First-principles data

We ran r2SCAN+rVV10 on AlMg4 (C2/m) and found that its unit cell volume is 418.8 Å³ and its number of atoms in the cell is 20.

When Ca2Pd2Si (Immm) is calculated with r2SCAN, the volume of the unit cell is 207.3 Å³ and the number of atoms in the cell is 10.

When CrMgO6Sr2 (I4/m) is calculated with PBEsol, the unit-cell volume is 227.3 Å³ and the number of atoms in the cell is 20.

When MnO5Sn2 (Cmcm) is calculated with HSE06, the conventional cell volume (Z = 4) is 428.5 Å³.

We ran r2SCAN on Al2LaTh (I-4m2) and found that its cell volume V is 450.6 Å³ and its number of formula units Z is 4.

We ran PET-OMat-S (machine-learned potential) on AgGaMgSSe2 (P1) and found that its volume of the conventional unit cell (12 atoms) is 299.5 Å³ and its volume per atom is 24.95 Å³.

When As3Ga4N (Cmmm) is calculated with LDA, the unit cell volume (16 atoms) is 261.0 Å³ and the volume per atom is 16.32 Å³.

When HgGeS (P21/m) is calculated with r2SCAN+rVV10, the unit cell volume (6 atoms) is 145.6 Å³.

When Cu2LuTe4Y (P2/m) is calculated with r2SCAN+rVV10, the unit-cell volume is 217.8 Å³ and the number of formula units Z is 1.

We ran SevenNet-0 (machine-learned potential) on Al3As6BGa2 (P31m) and found that its cell volume (12 atoms) is 261.4 Å³ and its volume per atom is 21.79 Å³.

When body-centered cubic silver is calculated with r2SCAN-L, the cell volume (2 atoms) is 35.71 Å³.

We ran r2SCAN on AgNb4Pd (Cmmm) and found that its cell volume is 205.7 Å³, its number of formula units Z is 2 and its volume per atom is 17.14 Å³.

We ran PET-OMat-S+D3(BJ) (machine-learned potential) on GeHfN8Si4 (Pm) and found that its cell volume V (Z = 1) is 165.0 Å³ and its volume per atom is 11.79 Å³.

When AuPdSbSi (P3m1) is calculated with WC, the volume of the conventional unit cell (4 atoms) is 78.33 Å³.

When Al2PAs (R3m) is calculated with PBE+D3(BJ), the volume of the unit cell (hexagonal axes) is 261.4 Å³ and the number of formula units Z is 3.

We ran r2SCAN on Na2SnSr (F-43m) and found that its unit cell volume (16 atoms) is 494.2 Å³.

We ran MACE-MPA-0 (machine-learned potential) on Ga3In5P8 (C2/m) and found that its unit cell volume (32 atoms) is 620.6 Å³.

We ran r2SCAN+rVV10 on SbTeY (I4/mmm) and found that its cell volume (12 atoms) is 336.6 Å³.

When Sr2MgSi2 (P4/mbm) is calculated with r2SCAN, the cell volume (10 atoms) is 270.7 Å³.

When Ga2O4Sn (Ama2) is calculated with PET-OMat-S+D3(BJ) (machine-learned potential), the conventional cell volume is 421.9 Å³ and the number of formula units Z is 4.

We ran r2SCAN on GeMg2N4Sn (Pc) and found that its cell volume is 204.8 Å³ and its number of formula units Z is 2.

We ran rVV10 on CdI2 (cadmium iodide) (R-3m) and found that its volume of the conventional unit cell (hexagonal axes) is 330.9 Å³ and its number of atoms in the cell is 9.

We ran PBE on InLi3 (P2_1/m) and found that its volume of the conventional unit cell (8 atoms) is 150.3 Å³.

When CdHfO3 (cadmium hafnate) (Pnma) is calculated with r2SCAN, the unit-cell volume (20 atoms) is 248.8 Å³.

When Mg3N2 (magnesium nitride) (R-3c) is calculated with r2SCAN, the cell volume V (hexagonal axes) is 358.8 Å³, the number of formula units Z is 6 and the volume per atom is 11.96 Å³.

We ran HSE06 on Nb6Zn7 (R-3m) and found that its conventional cell volume (hexagonal axes) is 606.8 Å³ and its number of formula units Z is 3.

When AgSbTe2 (silver antimony telluride) (R-3m) is calculated with PBEsol, the unit cell volume (hexagonal axes) is 323.4 Å³, the number of formula units Z is 3 and the volume per atom is 26.95 Å³.

We ran r2SCAN+D3(BJ) on BiFTe (P6_3mc) and found that its unit cell volume (6 atoms) is 161.2 Å³.

When MoNaO6Si2 (C2/c) is calculated with HSE06, the unit cell volume (Z = 4) is 450.0 Å³ and the volume per atom is 11.25 Å³.

When LaN6Th5 (C2/m) is calculated with r2SCAN, the cell volume V (24 atoms) is 419.0 Å³ and the volume per atom is 17.46 Å³.

We ran PBE on MgO5Zn4 (R3m) and found that its cell volume (hexagonal axes) is 370.2 Å³, its number of formula units Z is 3 and its volume per atom is 12.34 Å³.

When Al4Co3 (R-3m) is calculated with EAM (force field), the volume of the unit cell (hexagonal axes) is 269.7 Å³ and the number of atoms in the cell is 21.